Simulation summary

Q: What does r²SCAN+U give for ZnFeGeO4 [P4122]?
A: The closest Ge–O contact distance is 1.78 Å, the closest Zn–O contact distance is 2.10 Å and the closest Fe–O contact distance is 2.12 Å.

Task: estimate the HSE06 hybrid DFT result for Ag2Zn2ThSiO4(AsO4)2 [C2/c].
Answer: calculated lowest direct bandgap 3.09 eV

Task: estimate the DFT (PBEsol) result for yttrium(III) sulfide (Y2S3) [P-3m1].
Answer: G_VRH 18.23 GPa, Young's modulus E in the Hill approximation 50.46 GPa, second-order elastic constant C11 100.2 GPa, second-order elastic constant C12 67.48 GPa and second-order elastic constant C13 59.73 GPa

Q: What does r2SCAN meta-GGA give for Sr2PdAgIn4 [Amm2]?
A: The reflectivity at 450 nm is 56 %, the reflectivity at 550 nm is 57 %, the reflectivity at 633 nm is 54 % and the reflectivity at 650 nm is 53 %.

Q: What does r2SCAN meta-GGA give for Ni8Al [I4/mmm]?
A: The ε1 at 633 nm is -9.8 and the imaginary part of the dielectric constant at a wavelength of 633 nm is 21.

Task: estimate the r2SCAN meta-GGA result for SrRuTeO6 [P312].
Answer: net magnetization 0.0 Bohr magnetons per atom

Q: What does r2SCAN meta-GGA give for Y3Mg3Pt2Au [P-62m]?
A: The heat of formation is -0.9 eV/atom.

Q: What does r²SCAN+U give for FeAmTeO6 [P-31c]?
A: The magnetisation μ0M is 0.099 T.